Within DFT (r2SCAN), PbTi3O7 in P21/m is found to have a volume of 12.2 Å³/atom.
Ta3Cu2 in I4/mmm was studied in DFT (PBEsol), where its volume equals 15.3 Å³/atom.
Mg2BN2Br in C2/c (at 2 GPa) was studied in CHGNet 0.3.0 (machine-learned potential), where its volume equals 15.3 Å³/atom.
CuNiAlB2 in Cmmm (superlattice, 2/2 stacking) was studied in PET-OMat-S (machine-learned potential), where its volume equals 10.0 Å³/atom.